DFT results

PbFeZr(PO4)3 (R3c) by r2SCAN+U => magnitude of e²qQ/h at the Zr site 1.16 MHz, highest ν_NQR(Zr) 0.347 MHz, principal EFG component Vzz at the P site -0.47 ×10²¹ V/m², P quadrupolar asymmetry parameter ηQ 0.99
Ti4MoCo3 (P4/mmm) by r²SCAN => volume per atom 14 Å^3/atom
Pt3TiLa2Ge4 (P-4m2) by r²SCAN => shortest Pt–Ge bond length 2.51 Å, shortest Ti–Ge bond length 2.61 Å, shortest La–Pt bond length 3.29 Å
Cu3Ga (Fm-3m) by r²SCAN => volume per atom 12 Å^3/atom
WZrSe4 (Cm) by r2SCAN+D3(BJ) => mean bond length at the W site for 6-fold coordination 2.563 Å
SrMgTe2 (R-3m) by r2SCAN+rVV10 shifted to the HSE06 gap => n(E ⊥ c) at 589 nm 2.78, RI at 589 nm (along c) 2.82
SrPd3Li2 (P6/mmm) by PET-OMat-S (machine-learned potential) => lowest zone-center optical phonon frequency (negative if imaginary) 52.86 cm⁻¹
Ru2NiGeSi2 (P4/mmm), (110) surface, 4.2 Å film by r²SCAN => WF 4.9 eV
(001)-oriented ZnHgTe2 surface (P-4m2), outermost layer a half layer of Hg, subsurface Te by r2SCAN+rVV10 => Δz of surface Hg (positive away from the slab center) -1.32 Å
chalcopyrite AlCuS2 (I-42d) by HSE => theoretical VBM–CBM gap 3.1 eV; vs lab value: band gap 3.49 eV (chalcopyrite)
Sr1.476Ca1.524SnO (Pm-3m), random substitutional alloy by r2SCAN+rVV10 => formation energy per atom -1.8 eV per atom
4H-SiC (P6_3mc), Cl-on-C substitution complexed with a P-on-C substitution by r²SCAN (remark: at or just beyond a band edge in HSE06) => E(−2/−1) - E_VBM 2.82 eV